Simulation summary

Crystal, Symmetry, Case, Functional, Result
Hf3Cu, "P4/mmm, tetragonal", "(110) face, 4.4 Å film", r2SCAN meta-GGA, average distance from each atom to its closest neighbor 2.656 Å; distance between the top and bottom atomic planes of the slab 2.098 Å; closest atom–atom distance 2.572 Å
Ca3N2, P-3m1, "(11-20) surface, 11.5 Å film", HSE06 hybrid DFT, average distance from each atom to its closest neighbor 2.320 Å; distance between the top and bottom atomic planes of the slab 9.987 Å; closest atom–atom distance 2.248 Å
In7Zn2, "P-31m, trigonal", on the lattice of In7Pb2, DFT (PBEsol), average distance from each atom to its closest neighbor 3.190 Å; average nearest-neighbor distance at the 12-coordinate Zn site 3.288 Å
Mg3Ga, "R-3m, rhombohedral", "(10-11) face, 10.4 Å film", r2SCAN meta-GGA, average distance from each atom to its closest neighbor 2.901 Å; distance between the top and bottom atomic planes of the slab 7.838 Å; closest atom–atom distance 2.833 Å